rhombohedral MoTlCl6 in R3, No. 146, transition: Néel / r2SCAN linear response / Weiss constant θ from linear-response J_ij: -297 K
rhombohedral Ba2N in R-3m, No. 166, biaxial ε_∥ = +3%, (0001) plane / optB88-vdW (remark: without LO-TO splitting) / ω_max(Γ): 302 cm-1